We ran r2SCAN+rVV10 on Ni2 Sn1 Te3 (#164) and found that its B_0 is 53 GPa.